Computed values

r2SCAN meta-GGA predicts that Co2FeSi [Fm-3m] has a cell volume (Z = 4) of 175.7 Å³.